Calculated properties

InAl2N3 (P3m1, No. 156); PBEsol; mean electron mass: 0.19 electron masses
CsMnAuTe2 (Cmme, No. 67); r2SCAN+rVV10; mean electron mass: 0.70 electron masses
PbCdSe2 (P3m1, No. 156); GLLB-SC; mean electron mass: 0.40 electron masses
wurtzite BAs (P63mc, No. 186); LDA; mean electron mass: 0.31 electron masses
ilmenite-type MgSiO3, at p = 9 GPa; GLLB-SC; mean electron mass: 0.45 electron masses
CaZn2N2 (P-3m1, No. 164); LDA; mean electron mass: 0.16 electron masses
BaSrSnO4 (I4mm, No. 107); r²SCAN; mean electron mass: 0.39 electron masses
calcite-type MgCO3, +1% biaxial strain in (0001), no Poisson relaxation; TPSS; mean electron mass: 1.17 electron masses